DFT results

Compound  Symmetry  Functional  Result
Y2RuSnSi  C2/m  r2SCAN  mean net atomic charge of Y from Bader analysis 1.61 e; mean net atomic charge of Ru from Bader analysis -1.34 e; mean net atomic charge of Sn from Bader analysis -1.50 e; mean net atomic charge of Si from Bader analysis -0.39 e
Sr6As3N  #14  r2SCAN+rVV10  mean net atomic charge of Sr from Bader analysis 1.37 e; mean net atomic charge of As from Bader analysis -2.06 e; mean net atomic charge of N from Bader analysis -2.06 e
NiTiSc  #62  r2SCAN  mean net atomic charge of Sc from Bader analysis 1.44 e; mean net atomic charge of Ti from Bader analysis 1.02 e; mean net atomic charge of Ni from Bader analysis -2.46 e
Ac2LaCs3Te6  #12  r2SCAN+rVV10  mean net atomic charge of Cs from Bader analysis 0.76 e; mean net atomic charge of La from Bader analysis 1.78 e; mean net atomic charge of Ac from Bader analysis 1.92 e; mean net atomic charge of Te from Bader analysis -1.32 e
YHgPb2  P4/mmm  r2SCAN  mean net atomic charge of Y from Bader analysis 1.59 e; mean net atomic charge of Hg from Bader analysis -0.66 e; mean net atomic charge of Pb from Bader analysis -0.46 e
AlIrRhMn  #216  r2SCAN  mean net atomic charge of Mn from Bader analysis 0.93 e; mean net atomic charge of Rh from Bader analysis -1.11 e; mean net atomic charge of Ir from Bader analysis -1.92 e; mean net atomic charge of Al from Bader analysis 2.10 e
CdYbBaP2  #36  r2SCAN+rVV10  mean net atomic charge of Ba from Bader analysis 1.31 e; mean net atomic charge of Yb from Bader analysis 1.41 e; mean net atomic charge of Cd from Bader analysis 0.31 e; mean net atomic charge of P from Bader analysis -1.52 e
UTl2K3S6  #2  r2SCAN+rVV10  mean net atomic charge of K from Bader analysis 0.81 e; mean net atomic charge of Tl from Bader analysis 0.72 e; mean net atomic charge of U from Bader analysis 2.19 e; mean net atomic charge of S from Bader analysis -1.01 e